r2SCAN+U predicts that triclinic MnTa3O5 [#2] has a total magnetic moment of 0.00 μB per formula unit.